Simulation summary

RuMnSr2O6 (I4/m, #87) | r²SCAN | formation energy: -2.3 eV atom⁻¹
SnCd2GeP4 (I-4, #82) | r²SCAN (remark: signs depend on the cell's orientation) | NLO coefficient d14: 129 pm/V | NLO coefficient d31: -16.3 pm/V